Computed values

| compound | symmetry | system | theory | remark | result |
|---|---|---|---|---|---|
| Li<sub>3</sub>AuO<sub>3</sub> | P4<sub>2</sub>/mnm | - | DFT-r2SCAN | - | m<sub>e</sub>* (∥ ab) 1.2 m0; conduction-band effective mass along c 5.9 m0 |
| La<sub>2</sub>MgS<sub>4</sub> | Pnma | - | r2SCAN+rVV10 | - | electron effective mass along b 0.60 m0; conduction-band effective mass along c 2.1 m0; electron m* (∥ a) 2.6 m0 |
| TbDyNBrCl<sub>2</sub> | C2/m | - | r2SCAN+rVV10 | - | electron effective mass along b 0.75 m0; conduction-band effective mass along the [10−1] axis 1.1 m0; electron effective mass along a direction 24° from the reciprocal axis c* 2.3 m0 |
| BiSbTe<sub>3</sub> | P2/m | Mössbauer hyperfine parameters of 121Sb | r2SCAN+rVV10 | - | isomeric shift of Sb referred to InSb -6.14 mm/s; Sb quadrupole coupling constant 0.15 mm/s; principal component of the electric field gradient at the antimony site -0.33 ×10²¹ V/m²; EFG asymmetry parameter η at the Sb site 0.10 |
| Zr2MoB2 | P4/mbm | - | DFT-r2SCAN | - | B–B nearest-neighbor distance 1.81 Å; Zr–B nearest-neighbor distance 2.55 Å; Mo–B nearest-neighbor distance 2.61 Å |
| crystalline V3Cu on amorphous HfO2 with 4.5 O/nm² between them | - | - | DFT-r2SCAN | a learned potential made the glass; this method failed its lab check | effective workfunction Φ<sub>eff</sub> 4.149 eV |
| AgZn<sub>5</sub> | Cmmm | -0.75% [010] uniaxial strain | DFT-r2SCAN | - | unit cell dimension a 3.880 Å; unit-cell parameter b 11.73 Å; lattice constant c 3.842 Å; calculated density 8.258 g/cm³; ⟨d<sub>NN</sub>⟩ 2.693 Å; shortest bond length from Zn to its first coordination sphere 2.674 Å |
| CuMnS<sub>4</sub> | P2<sub>1</sub>/c | - | r2SCAN with spin–orbit coupling | - | MCA constant 0.014 MJ/m³; magnetic anisotropy energy (MAE) 0.0090 meV per magnetic atom; anisotropy field 0.075 T; magnetic hardness parameter 0.28; theoretical maximum energy product 24 kJ/m³; μ₀M_spin 0.47 T |
| Rb<sub>3</sub>CeSc<sub>2</sub>Se<sub>6</sub> | C2/m | - | r2SCAN+rVV10 | - | principal component of the electric field gradient at the scandium site 0.33 ×10²¹ V/m²; EFG asymmetry parameter η at the Sc site 0.27; magnitude of the Sc quadrupole coupling constant 1.74 MHz; highest NQR transition frequency for Sc 0.370 MHz |
| Ni<sub>4</sub>PtSn | P6/mmm | - | DFT-r2SCAN | - | CIE 1976 lightness 82; CIELAB red-green coordinate a* 1; CIELAB b* (+ yellow, − blue) 2; CIELAB chroma C* 2 |
| AlSbSe<sub>3</sub> | Cmc2<sub>1</sub> | - | r2SCAN+rVV10 | without LO-TO splitting | highest Γ-point phonon frequency 408 cm⁻¹ |
| Pd<sub>2</sub>Cu<sub>2</sub>Ag<sub>3</sub> | Cmmm | - | DFT-r2SCAN | - | principal component of the electric field gradient at the palladium site -3.23 ×10²¹ V/m²; EFG asymmetry parameter η at the Pd site 0.05; magnitude of the Pd quadrupole coupling constant 51.5 MHz; highest NQR transition frequency for Pd 15.4 MHz; principal component of the electric field gradient at the copper site 1.42 ×10²¹ V/m²; EFG asymmetry parameter η at the Cu site 0.09 |
| Li<sub>8</sub>NbO<sub>6</sub> | P-1 | - | DFT-r2SCAN | - | average on-site force constant of Li 91 N/m; average on-site force constant of Nb 406 N/m; average on-site force constant of O 171 N/m |
| Ni(NH<sub>3</sub>)<sub>6</sub>(I<sub>3</sub>)<sub>2</sub> | C2/c | - | r2SCAN+U+rVV10 | - | n(I 5p) per atom summed over filled states 5.2; I 5p-band center vs. VBM (occupied states) -1.62 eV |
| TiNiPd2 | P4/mmm | at 3 GPa | DFT-PBEsol | without LO-TO splitting | highest Γ-point phonon frequency 242 cm⁻¹ |
| Rb<sub>7</sub>Cu<sub>3</sub>O<sub>8</sub> | P1 | - | DFT-r2SCAN | - | average electron effective mass 13.00 m0 |